Formula	Symmetry	Case	Functional	Remark	Result
Mo2 S8 Ta1 W1	P3m1, trigonal	-	LAK	-	density of states within about 0.4 eV of the Fermi level 0.174 states/eV per atom
MoPt2Ge3	Pmc21	neutral Ge vacancy (next to 2 Ge, 2 Mo and 4 Pt), 24-atom cell	r2SCAN meta-GGA	-	density of states within about 0.4 eV of the Fermi level 0.349 states/eV per atom
Ga1 Pt1 Zr1	P63/mmc, hexagonal	neutral Zr-on-Pt antisite defect (Zr_Pt), supercell size: 36 atoms	r2SCAN meta-GGA	-	density of states within about 0.4 eV of the Fermi level 0.552 states/eV per atom
Br3 Cl2 Hf1 I1 Zr1	P1, triclinic	-	rev-vdW-DF2	doubtful	density of states within about 0.4 eV of the Fermi level 0.566 states/eV per atom; energy of mixing from HfZrI4Cl2 and HfZrBr4Cl2 in the C2 structure 0.951 meV/atom
Ag1 Hf2 S4	Fd-3m, cubic	substitutional Au impurity at the Ag site (Au_Ag), dopant: Au, 25%	r2SCAN meta-GGA	-	density of states within about 0.4 eV of the Fermi level 0.363 states/eV per atom
Ag3 Al3 Ba2 Sr1 Y3	Imm2, orthorhombic	at the lattice parameters of Ba2SrY3Ag3In3	HSE06 hybrid DFT	-	density of states within about 0.4 eV of the Fermi level 0.604 states/eV per atom
Se7 Ta1 Te1 Zr3	Cm, monoclinic	-	r2SCAN+rVV10	-	density of states within about 0.4 eV of the Fermi level 0.317 states/eV per atom
Co1 Fe9 Mn3 Ni2	Cm, monoclinic	-	r2SCAN meta-GGA	-	density of states within about 0.4 eV of the Fermi level 0.719 states/eV per atom; spin polarisation near the Fermi level -55.92 %; largest spin moment on one atom 3.491 μB
Mg2 Sr1 Zn9	C2/m, monoclinic	neutral He at an interstitial site (He_i), supercell size: 36 atoms	DFT (PBEsol)	-	density of states within about 0.4 eV of the Fermi level 0.287 states/eV per atom
C6 Hf4 Ta1 V1	P1, triclinic	neutral vanadium-on-Hf antisite defect (site 3 of 4), supercell size: 36 atoms	DFT (PBEsol)	-	density of states within about 0.4 eV of the Fermi level 0.341 states/eV per atom
Ge1 N2 Sn1 Ti6	Amm2, orthorhombic	periodic 1/1 multilayer	DFT (PBEsol)	-	density of states within about 0.4 eV of the Fermi level 0.614 states/eV per atom; shear modulus (Hill average) 84.16 GPa; Young's modulus (Hill average) 215.4 GPa; highest zone-centre vibration of the computed cell 592.7 cm⁻¹; Poisson's ratio (Hill average) 0.280; longitudinal speed of sound in a polycrystal 6.730 km/s
Ti3RePd10Cu2	Pmmm	-	BEEF-vdW	-	density of states within about 0.4 eV of the Fermi level 1.026 states/eV per atom; spin polarisation near the Fermi level 18.83 %; largest spin moment on one atom 2.065 μB
CoNi2Pd4Sb	P4/mmm	-	r2SCAN meta-GGA	-	density of states within about 0.4 eV of the Fermi level 0.714 states/eV per atom; spin polarisation near the Fermi level -55.64 %; largest spin moment on one atom 2.265 μB
Ba3Sc2ZrO9	P-3m1	+4.5% biaxial strain in the (11-20) plane, other dimensions held	DFT (PBEsol)	-	density of states within about 0.4 eV of the Fermi level 0.827 states/eV per atom; mean in-plane stress, positive in tension 11.30 GPa
Ge4 Ni2 Pt5	P3m1, trigonal	-	mBEEF	-	density of states within about 0.4 eV of the Fermi level 0.363 states/eV per atom
Au2 Co1 Mg3	P4/mmm, tetragonal	-	DFT (PBEsol)	doubtful: the average over energy may be far from the value at the Fermi level itself, and can even change the other way	density of states within about 0.4 eV of the Fermi level 0.674 states/eV per atom